Simulation summary

r2SCAN with HSE06 band edges gives Mg on Al's site in Ga3Al2P3S3 (Pmm2) (in the growth that favours it most) (remark: further charges may be stable) a formation energy (E_F = E_g/2) of 0.90 eV.